Simulation summary

Q: What does HSE give for MgScInSiO6 [No. 146] (with the lattice vectors of MgAlInSiO6)?
A: The calculated VBM–CBM gap is 5.56 eV.

Task: estimate the r²SCAN result for eta-AuSn4 [No. 68] (uniaxial strain ε = +0.8% along [001]).
Answer: longest Au–X distance (X = first-shell neighbor) 2.907 angstrom and ⟨ε⊥⟩ -0.223 %

Task: estimate the r²SCAN result for Fe2CoNi3 [No. 65].
Answer: shear modulus 90.2 GPa, modulus of elasticity 235 GPa, Poisson's ratio 0.31, D_calc 8.72 g/cc, bulk modulus (K) 201 GPa and universal anisotropy factor AU 1.8

Q: What does HISS+SOC give for Rh2PtTi2Al2 [No. 160] (1/1 superlattice)?
A: The calculated VBM–CBM gap is 0.97 eV.